1. BaAl<sub>2</sub>S<sub>4</sub> (barium thioaluminate) (No. 66), evaluated at temperature T = 600 K: r²SCAN+rVV10 median mean free path of heat-carrying phonons 8.2 nm, median v<sub>g</sub> of heat-carrying phonons 2.6 km s⁻¹, median phonon lifetime (heat-carrying modes) 2.9 ps
2. Pt7 Sb2 Sn1 (No. 139): r2SCAN meta-GGA Pt 5d PDOS per atom integrated over occupied states 9.1, Pt 5d-band center vs. E<sub>F</sub> (occupied states) -3.57 eV, Sn 5s PDOS per atom integrated over occupied states 1.4, Sn 5s-band center vs. E<sub>F</sub> (occupied states) -8.50 eV, Sn 5p PDOS per atom integrated over occupied states 2.6, Sn 5p-band center vs. E<sub>F</sub> (occupied states) -5.32 eV
3. Cu2 Ge1 La1 Si1 (No. 107): DFT (PBEsol) basal-plane resistivity scaling figure of merit (ρ<sub>0λ</sub>) 16.53 10⁻¹⁶ Ω m², ρλ along the c-axis 13.43 10⁻¹⁶ Ω m², isotropic Poisson ratio (VRH) 0.254, polycrystalline longitudinal sound velocity 5.309 km s⁻¹, polycrystalline transverse sound velocity 3.048 km s⁻¹, θ<sub>D</sub>^el 391.5 K
4. H1 Nb1 Po2 (No. 160), nanosheet, 3-layer slab: rev-vdW-DF2 energy of cleavage 0.39 J/m²
5. Bi1 Sn1 Y2 (No. 63): r²SCAN+rVV10 G-modulus 34.9 GPa, elastic modulus (E) 88.6 GPa, Poisson ratio (ν) 0.27, crystal density 7.18 g/cm³, B 64.0 GPa, elastic anisotropy index Aᵁ 1.9
6. Ru4 V5 W1 (No. 123): MACE-MPA-0 (machine-learned potential) c<sub>44</sub> 94.20 GPa, isotropic Poisson ratio (VRH) 0.355, polycrystalline longitudinal sound velocity 5.813 km s⁻¹, polycrystalline transverse sound velocity 2.753 km s⁻¹, θ<sub>D</sub>^el 383.8 K
7. MgB4O7 (Cmcm), (210) surface, ending in O (out of B3O6) over BO, B2O3 (out of B3O6), Mg, BO3 (out of B3O6), BO, B3O5 (out of B3O6) and Mg: r2SCAN meta-GGA outward relaxation of surface O atoms relative to the slab center -0.02 angstrom
8. PdAgO2 (Pmna): MACE-MPA-0 (machine-learned potential) formation enthalpy -0.44 eV/atom
9. K2Mg2O3 (P21/c): r2SCAN meta-GGA electron DOS mass m<sub>de</sub> 0.40 m_e, N<sub>c</sub> at 300 K 6.4e+18 cm^-3, energy separation to the next conduction band 2.67 eV, valence-band hole effective mass 7.5 m_e, density of states effective mass of holes 13 m_e, valence-band effective DOS at 300 K 1.1e+21 cm^-3
10. I1 O2 Pu1 Sr1 (No. 11): r²SCAN+rVV10 E<sub>hull</sub> 30 meV per atom, cohesive energy per atom 5.46 eV/atom, crystal density 6.72 g/cm³, energy of formation including the spin-orbit interaction -2.883 eV/atom
11. 3R beta-CuCNS, Co<sub>Cu</sub>, x_Co = 25%: DD-r²SCANH computed max. energy gap near E<sub>F</sub> 3.336 eV, computed HOMO-LUMO gap 3.336 eV, cell spin magnetic moment 2 μB, highest spin moment of any atom 1.870 μB [experimental value: CuCNS (β, R3m): optical gap = 3.6 eV (p-type, absorption edge at 345 nm, diffuse reflectance)]
12. Ag3 Cs1 F6 (No. 65): r2SCAN meta-GGA average volume per atom 17.5 Å^3/atom
13. Mn3 Ni2 O24 P6 Sb1 (No. 1): r²SCAN+U mean Ni Bader volume 10.5 Å³, mean Mn Bader volume 7.7 Å³, mean Sb Bader volume 8.7 Å³, mean P Bader volume 2.8 Å³, mean O Bader volume 15.0 Å³
14. NbAs (niobium arsenide) (No. 109), Nb 3d5/2 photoelectron line: HSE06 hybrid DFT (remark: The crystal has few states at the Fermi level, so the lifted electron may raise that level in the supercell, and the energy with it. In r2SCAN such crystals' lines lay up to 0.8 eV above those with the electron taken out) BE relative to E<sub>F</sub> 202.32 eV
15. As2 Ba1 Ni1 (No. 42): r2SCAN meta-GGA reflectance dip wavelength 520 nm, dip reflectance 35 %
16. Cd1 Fe2 Ti8 Zn1 (No. 139), under uniaxial strain of -0.75% in the [001] direction: DFT (PBEsol) lowest q = 0 optical phonon frequency ν<sub>opt</sub> (minus sign if imaginary) 106.8 cm⁻¹